DFT (r2SCAN) gives KMnS2 (No. 15) (start: r²SCAN) a r2SCAN mean-field band gap underlying one-shot GW of 0.71 eV.